Computed values

* Se₂V (space group P-3m1, trigonal), ferromagnetic (10-11) sheets with alternating magnetization: HSE06+D3(BJ) theoretical band-gap energy 0.00 eV